DFT results

r2SCAN predicts that InNiTh [P-62m] has a ΔE_hull of 0.0 meV/atom, a cohesive energy of the solid of 4.85 eV per atom, an electronic DOS g(EF) of 0.51 per eV per atom, a bare linear specific-heat coefficient γb of 3.57 mJ/(mol K²), a ρ of 10.47 g/cm3 and a formation energy per atom including spin-orbit coupling of -0.535 eV per atom.
r2SCAN gives AlSc4Ti [Cmmm] a ΔE_hull of 73 meV/atom, a cohesive energy of the solid of 4.19 eV per atom, an electronic DOS g(EF) of 0.96 per eV per atom, a bare linear specific-heat coefficient γb of 13.62 mJ/(mol K²) and a ρ of 3.23 g/cm3.
r2SCAN predicts that AuGa4La2Rh3 [P-4m2] has a ΔE_hull of 62 meV/atom, a cohesive energy of the solid of 4.70 eV per atom, an electronic DOS g(EF) of 0.81 per eV per atom, a bare linear specific-heat coefficient γb of 19.1 mJ/(mol K²), a ρ of 9.15 g/cm3 and a formation energy per atom including spin-orbit coupling of -0.811 eV per atom.
r2SCAN gives Ti2FePt [P4/mmm] a ΔE_hull of 40 meV/atom, a cohesive energy of the solid of 5.53 eV per atom, an electronic DOS g(EF) of 0.56 per eV per atom, a bare linear specific-heat coefficient γb of 5.28 mJ/(mol K²), a ρ of 9.84 g/cm3 and a formation energy per atom including spin-orbit coupling of -0.595 eV per atom.
r2SCAN gives TaFeRuGe [F-43m] a ΔE_hull of 102 meV/atom, a cohesive energy of the solid of 5.94 eV per atom, an electronic DOS g(EF) of 0.30 per eV per atom, a bare linear specific-heat coefficient γb of 2.80 mJ/(mol K²), a ρ of 12.15 g/cm3 and a formation energy per atom including spin-orbit coupling of -0.247 eV per atom.
r2SCAN gives AlMo8V2 [C2/m] a ΔE_hull of 67 meV/atom, a cohesive energy of the solid of 5.37 eV per atom, an electronic DOS g(EF) of 0.68 per eV per atom, a bare linear specific-heat coefficient γb of 17.6 mJ/(mol K²) and a ρ of 8.99 g/cm3.
r2SCAN gives AlIr7 [Fm-3m] a ΔE_hull of 11 meV/atom, a cohesive energy of the solid of 6.93 eV per atom, an electronic DOS g(EF) of 0.64 per eV per atom, a bare linear specific-heat coefficient γb of 12.16 mJ/(mol K²), a ρ of 20.19 g/cm3 and a formation energy per atom including spin-orbit coupling of -0.253 eV per atom.
r2SCAN predicts that Ag2Ca4Zn [R-3m] has a ΔE_hull of 69 meV/atom, a cohesive energy of the solid of 2.42 eV per atom, an electronic DOS g(EF) of 0.94 per eV per atom, a bare linear specific-heat coefficient γb of 15.47 mJ/(mol K²) and a ρ of 3.73 g/cm3.
r2SCAN predicts that Ba2IrLa [R3m] has a ΔE_hull of 81 meV/atom, a cohesive energy of the solid of 4.12 eV per atom, an electronic DOS g(EF) of 0.58 per eV per atom, a bare linear specific-heat coefficient γb of 5.48 mJ/(mol K²), a ρ of 5.58 g/cm3 and a formation energy per atom including spin-orbit coupling of -0.304 eV per atom.
r2SCAN predicts that BaNi4Sb12 [Im-3] has a ΔE_hull of 52 meV/atom, a cohesive energy of the solid of 3.26 eV per atom, an electronic DOS g(EF) of 0.67 per eV per atom, a bare linear specific-heat coefficient γb of 27.0 mJ/(mol K²), a ρ of 7.53 g/cm3 and a formation energy per atom including spin-orbit coupling of -0.244 eV per atom.
r2SCAN predicts that Cu2Ga3Hf2 [C2/m] has a ΔE_hull of 67 meV/atom, a cohesive energy of the solid of 4.51 eV per atom, an electronic DOS g(EF) of 0.36 per eV per atom, a bare linear specific-heat coefficient γb of 5.88 mJ/(mol K²), a ρ of 10.43 g/cm3 and a formation energy per atom including spin-orbit coupling of -0.364 eV per atom.
r2SCAN gives Mo3Pd2Rh3 [Immm] a ΔE_hull of 62 meV/atom, a cohesive energy of the solid of 5.29 eV per atom, an electronic DOS g(EF) of 0.83 per eV per atom, a bare linear specific-heat coefficient γb of 15.60 mJ/(mol K²) and a ρ of 11.54 g/cm3.
r2SCAN gives AlAuC2Ti4 [P-6m2] a ΔE_hull of 30 meV/atom, a cohesive energy of the solid of 5.88 eV per atom, an electronic DOS g(EF) of 0.57 per eV per atom, a bare linear specific-heat coefficient γb of 10.80 mJ/(mol K²), a ρ of 6.59 g/cm3 and a formation energy per atom including spin-orbit coupling of -0.766 eV per atom.
r2SCAN gives IrLa6Rh2 [P2_1/c] a ΔE_hull of 37 meV/atom, a cohesive energy of the solid of 5.22 eV per atom, an electronic DOS g(EF) of 1.03 per eV per atom, a bare linear specific-heat coefficient γb of 21.78 mJ/(mol K²), a ρ of 7.30 g/cm3 and a formation energy per atom including spin-orbit coupling of -0.592 eV per atom.
r2SCAN predicts that Fe4Hf3Sc [R-3m] has a ΔE_hull of 120 meV/atom, a cohesive energy of the solid of 5.29 eV per atom, an electronic DOS g(EF) of 0.25 per eV per atom, a bare linear specific-heat coefficient γb of 4.64 mJ/(mol K²), a ρ of 11.07 g/cm3 and a formation energy per atom including spin-orbit coupling of -0.084 eV per atom.
r2SCAN predicts that LaMnNSi [P4/nmm] has a ΔE_hull of 28 meV/atom, a cohesive energy of the solid of 5.18 eV per atom, an electronic DOS g(EF) of 0.17 per eV per atom, a bare linear specific-heat coefficient γb of 1.56 mJ/(mol K²) and a ρ of 6.05 g/cm3.